Simulation summary

HSE predicts that Al5 Co1 Pt4 (P4/mmm) (+1.5% shear strain between [001] and [100]) has a density of states within about 0.2 eV of the Fermi level of 0.258 states/eV per atom, a spin polarisation near the Fermi level of 2.20 % and a largest spin moment on one atom of 1.447 μB.